Formula; Symmetry; Case; Theory; Remark; Result
ScMg8Pt6; R-3; -; r2SCAN; -; bulk modulus 96 GPa
CrVO3; P1; -; HSE06; -; computed direct gap E_g^dir 2.60 eV
V/CdSe(000-1) Schottky junction; -; -; r2SCAN; -; interfacial energy 0.08 J/m2
ZnZrF6; P-31c; -; PBEsol; -; ΔH_f -3.2 eV atom⁻¹
Mg3Zn2Ga2; Immm; -; r2SCAN; -; "interband part of Im ε(ω) at a photon energy of 3 eV 14; interband part of Im ε(ω) at a photon energy of 5 eV 2.4"
TiV3O9; Cc; -; r2SCAN+U; -; "Pugh's ductility index (B/G) 1.43; longitudinal elastic wave velocity (v_l) 5.30 km s⁻¹; transverse elastic wave velocity v_t 3.19 km s⁻¹; Debye sound velocity v_D 3.53 km s⁻¹; T_Debye 422 K; minimum phonon thermal conductivity 1.0 W/(m K)"
VO2F; P1; -; r2SCAN; -; "hull distance 23 meV atom⁻¹; crystal binding energy relative to isolated atoms 5.43 eV atom⁻¹; ρ_calc 3.46 g/cm^3"
C7H5N3O; P21/c; -; r2SCAN+rVV10; -; ΔH_f 0.1 eV atom⁻¹
hexagonal CdSe(10-10) covered by tetragonal ZrO2(001), fit 2; -; -; r2SCAN+rVV10; -; "separation work 0.478 J/m2; shortest interatomic distance across the interface 2.31 angstrom; interface dipole -0.149 eV"
HfW2O8; P-3m1; -1% biaxial strain in the (0001) plane; rev-vdW-DF2; -; cell volume per atom 16 Å³/atom
Na3Sr2SbO6; C2/m; -; r2SCAN; -; bulk modulus 67 GPa
TlICl; I4/mmm; -; r2SCAN+rVV10 shifted to the HSE06 gap; -; "refractive index for 589 nm light polarised normal to the c axis 2.07; refractive index n_c at 589 nm 3.13"
CaMg2PAs; P3m1; -; HSE06; -; computed E_g 2.0 eV
Sc6AlN7; Immm; -0.8% biaxial strain in the (001) plane; HSE12s; -; computed E_g 1.3 eV
TiMoGa6; P4/mmm; -; r2SCAN; -; "σ_abs/V for a small spherical nanoparticle in water at λ = 400–700 nm 6.8 μm²/μm³; σ_abs/V for a small spherical nanoparticle in water at λ = 700–1350 nm 2.3 μm²/μm³"
PdAg4Au3; C2/m; -; r2SCAN; -; "Pd-4d N(E_F) per eV per Pd atom 0.32; Ag-4d N(E_F) per eV per Ag atom 0.038; Au-5d N(E_F) per eV per Au atom 0.10"
Cu4O(PO4)2; Pnma; -; r2SCAN; -; "P–O nearest-neighbor distance 1.50 angstrom; Cu–O nearest-neighbor distance 1.85 angstrom"
Y3RuRh2; Cmmm; -; r2SCAN; -; "bare plasma frequency ω_pl 4.90 eV; Fermi-surface rms average of v_F 7.13 ×10⁵ m/s; electrical resistivity times electron MFP 15.3 ×10⁻¹⁶ Ω m²; smallest intraband plasma frequency 4.86 eV; max. plasma freq. 4.94 eV; best-axis ρλ 15.0 ×10⁻¹⁶ Ω m²"
Fe0.78Zr0.07B0.15 metallic glass; -; -; r2SCAN; a learned potential made the glass; "harmonic specific heat at 500 K 0.458 J g⁻¹ K⁻¹; harmonic specific heat at 600 K 0.464 J g⁻¹ K⁻¹"
BaGeOF4; Pbcm; -; r2SCAN shifted to the HSE06 gap; -; "long-wavelength limit of the optical refractive index n_∞ 1.58; ε_∞ 2.50; refractive index at a wavelength of 589 nm 1.59; birefringence in the long-wavelength limit 0.011; birefringence (λ = 589 nm) 0.012; Abbe value 84"
BiFe2F9; P321; -; PBEsol; not the ground state; "hole effective mass m_h* harmonically averaged over directions 1.161 mₑ; largest local magnetic moment (spin contribution) 4.176 μ_B"
Nb3MoS8; R3m; -; vdW-DF-cx; -; computed E_g 0.0 eV
FeIn2Th4RuAs2O10; P-4m2; -; r2SCANh; -; computed E_g 0.1 eV
Zr4PdPt3; Pm; -; r2SCAN; -; bulk modulus 169 GPa
HfZr2; P6/mmm; -1.5% biaxial strain in the (0001) plane; r2SCAN; -; "unit-cell edge length a 4.933 angstrom; cell length c 3.146 angstrom; ρ_calc 9.039 g/cm^3; nearest-neighbor distance averaged over all atoms 2.947 angstrom; shortest bond length from Zr to its first coordination sphere 2.848 angstrom; largest Zr–ligand distance in the first coordination shell 3.254 angstrom"
Ca11Al14O32; C2; -; G₀W₀@r2SCAN, before the exciton; -; computed E_g (G0W0, no excitonic correction) 6.14 eV
Ra2PdH6; Cmce; -; r2SCAN; -; "Pd–H nearest-neighbor distance 1.65 angstrom; Ra–H nearest-neighbor distance 2.72 angstrom"
CoFePaO6; P42nm; -; HSE06; -; "computed direct gap E_g^dir 1.78 eV; computed fundamental gap including spin–orbit effects 1.67 eV"
a-Ga0.29Ge0.11As0.21Se0.39; -; -; r2SCAN+rVV10; "a learned potential made the glass; this method failed its lab check; its conductivities tend to be low"; "Allen–Feldman thermal conductivity κ_AF at 300 K 0.234 W/(m K); thermal diffusivity a (T = 300 K) 0.152 mm²/s"
Ba4Ir6O19; I23; -; HSE06; -; computed E_g 0.9 eV
Au2AsPS8; P-4; -; MACE-MPA-0 (machine-learned potential); -; cell volume per atom 23 Å³/atom
C10H8Cl4O6Pb; C2/c; -; r2SCAN+rVV10; -; ρ_calc 2.40 g/cm^3